First-principles data

Compound & Symmetry & Theory & Result \\
\hline
Ca4O3 & Pmm2 & r2SCAN & volume of the unit cell 1228 Å³; number of formula units Z 10 \\
fct FePt & - & PBE & volume of the unit cell 27.99 Å³; number of formula units Z 1; volume per atom 13.99 Å³ \\
Nb2Co3Ge & P63/mmc & r2SCAN & volume of the unit cell 163.9 Å³; number of formula units Z 2 \\
AgAuSn2Sb2 & P-4m2 & HSE06 & volume of the unit cell (Z = 1) 157.9 Å³; volume per atom 26.32 Å³ \\
ScNbO4 & I41/amd & r2SCAN & volume of the unit cell 313.3 Å³; number of formula units Z 4 \\
TbTa2Os2 & I4/mmm & r2SCAN & volume of the unit cell 203.3 Å³; number of atoms in the cell 10; volume per atom 20.33 Å³ \\
Ti6AgGa & P-6m2 & r²SCAN+SOC & volume of the unit cell (Z = 1) 132.8 Å³; volume per atom 16.60 Å³ \\
Pb2TiO3 & Pm & r²SCAN+U+rVV10 & volume of the unit cell (Z = 4) 397.7 Å³; volume per atom 16.57 Å³ \\
Ba2NiRh & R3m & r²SCAN+rVV10 & volume of the unit cell (hexagonal axes, 12 atoms) 396.0 Å³ \\
Ge4S2SeTe & Pm & rev-vdW-DF2 & volume of the unit cell 374.3 Å³; number of formula units Z 2 \\
ZnSiO3 & R32 & PBEsol & volume of the unit cell (hexagonal axes, 30 atoms) 267.4 Å³ \\
MnFe2CoPt4 & P4/mmm & r2SCAN & volume of the unit cell 111.7 Å³; number of formula units Z 1 \\
In7SnGe7BO28 & P1 & r2SCAN & volume of the unit cell (44 atoms) 550.0 Å³ \\
NaGaS2 & I4/mcm & r²SCAN+rVV10 & volume of the unit cell (16 atoms) 315.0 Å³; volume per atom 19.69 Å³ \\
LiZn4AuSi4F30 & P-1 & r²SCAN+rVV10 & volume of the unit cell (40 atoms) 434.8 Å³ \\
Ga4TeSe2S & P3m1 & MACE-MPA-0+D3(BJ) (machine-learned potential) & volume of the unit cell 201.2 Å³; number of formula units Z 1; volume per atom 25.15 Å³ \\
Ta2NbAsN2 & Amm2 & r2SCAN & volume of the unit cell 154.7 Å³; number of atoms in the cell 12 \\
VCo3 & Pm-3m & r2SCAN & volume of the unit cell (4 atoms) 42.00 Å³ \\
Ho2Th & R-3m & r²SCAN+rVV10 & volume of the unit cell (hexagonal axes) 275.5 Å³; number of formula units Z 3; volume per atom 30.61 Å³ \\
Ba2ZnAs2 & Ibam & r²SCAN+rVV10 & volume of the unit cell 604.0 Å³; number of formula units Z 4 \\
Ba(IO3)2·H2O & C2/c & LDA & volume of the unit cell 651.4 Å³; number of formula units Z 4 \\
LiPo & P-6m2 & r²SCAN+rVV10 & volume of the unit cell 55.12 Å³; number of formula units Z 1 \\
Si2H4O2SSe & Pc & r²SCAN+rVV10 & volume of the unit cell (20 atoms) 280.7 Å³; volume per atom 14.04 Å³ \\
In2N & R-3m & SCAN+rVV10 & volume of the unit cell (hexagonal axes, Z = 6) 307.0 Å³ \\
Na2Sn(CO3)(SO4) & P21/m & r2SCAN & volume of the unit cell (24 atoms) 353.8 Å³ \\
Co3Ag & P-6m2 & EAM (force field) & volume of the unit cell (Z = 1) 51.14 Å³ \\
Ga3AsSb2 & F222 & HSE06 & volume of the unit cell (Z = 4) 522.6 Å³ \\
BiSnSe2I & P21/m & r²SCAN+rVV10 & volume of the unit cell 374.7 Å³; number of atoms in the cell 10; volume per atom 37.47 Å³ \\
FeTiO3 & P-31c & r²SCAN+U & volume of the unit cell (20 atoms) 214.0 Å³ \\
In2AlGaSe6 & P1 & HSE06 & volume of the unit cell (10 atoms) 277.3 Å³; volume per atom 27.73 Å³ \\
Al2S3 & Pbcn & PBEsol & volume of the unit cell 332.8 Å³; number of atoms in the cell 20 \\
InNbO4 & P2/c & r²SCAN+rVV10 & volume of the unit cell 143.9 Å³; number of atoms in the cell 12 \\